Calculated properties

crystal, space group, theory, result, observed
Li3AuS2, Ibam, r2SCAN, D_calc 4.56 g/cm3; E_compound − E_competing phases -6 meV/atom; atomization energy per atom 3.52 eV per atom, -
Ta3Co8Si3, Fm-3m, r2SCAN, largest atomic magnetic moment 1.20 μB; saturation magnetization 0.00 T; spin polarization ratio at the Fermi energy (absolute value) 0.0 %; ferromagnetic stabilization energy relative to the lowest competing magnetic order -48 meV per magnetic atom, -
Ca3Y2Te6, R-3m, r2SCAN, D_calc 4.71 g/cm3; E_compound − E_competing phases 34 meV/atom; atomization energy per atom 4.34 eV per atom, -
HfS3, P21/m, an optimally tuned hybrid with spin-orbit coupling, calculated Eg 2.26 eV, "optical gap = 2.8 eV (ZrSe3 type, optical absorption)"